Nb3N5 (Cmcm) was studied in r2SCAN meta-GGA, where its magnetic moment per formula unit equals 0.00 μB.

Within LAK, D03-ordered triiron aluminide is found to have a net magnetisation of 8.08 μB per formula unit.